DFT results

[PET-OMAD-S (machine-learned potential)] ullmannite-type PdSbS: polycrystalline longitudinal sound velocity = 4.471 km/s, polycrystalline shear wave velocity = 2.247 km/s, Debye temperature from elastic wave velocities = 278.6 K
[PBE] LuTi3H8 [Pm-3m, cubic]: polycrystalline longitudinal sound velocity = 5.563 km/s, polycrystalline shear wave velocity = 2.605 km/s, Debye temperature from elastic wave velocities = 437.3 K
[PET-OMAD-S (machine-learned potential)] GaB3P4 [P-43m]: polycrystalline longitudinal sound velocity = 8.690 km/s, polycrystalline shear wave velocity = 5.232 km/s, Debye temperature from elastic wave velocities = 723.8 K
[vdW-DF2] Sc6InSnC2 [Fm-3m, cubic]: polycrystalline longitudinal sound velocity = 6.447 km/s, polycrystalline shear wave velocity = 4.005 km/s, Debye temperature from elastic wave velocities = 486.6 K
[LDA] LuTiRu2 [Fm-3m]: polycrystalline longitudinal sound velocity = 5.122 km/s, polycrystalline shear wave velocity = 2.615 km/s, Debye temperature from elastic wave velocities = 350.6 K
[PBE] Ba4SnPbO8 [P2/m]: polycrystalline longitudinal sound velocity = 4.372 km/s, polycrystalline shear wave velocity = 2.221 km/s, Debye temperature from elastic wave velocities = 283.5 K
[PBEsol] ordered In0.5Al0.5N [R-3m, rhombohedral], strained +3.38% in shear between [1-100] and [0001]: polycrystalline longitudinal sound velocity = 7.615 km/s, polycrystalline shear wave velocity = 4.449 km/s, Debye temperature from elastic wave velocities = 673.0 K
[PBEsol] oldhamite (calcium monosulfide): polycrystalline longitudinal sound velocity = 6.627 km/s, polycrystalline shear wave velocity = 3.957 km/s, Debye temperature from elastic wave velocities = 462.5 K